Simulation summary

hcp zinc metal / DFT-PBEsol / unit cell volume 28.29 Å³ / number of atoms in the cell 2
Rh3Cu2Al4 in I4/mmm / revTPSS / unit cell volume 230.8 Å³ / number of formula units Z 2